DFT results

K4PdH4Te (space group C2/m, monoclinic)
functional: r2SCAN with spin-orbit coupling
band gap with spin-orbit coupling in r2SCAN: 2.24 eV

KS2Cl7 (space group P-1, triclinic)
functional: r2SCAN
volume: 28 Å³ per atom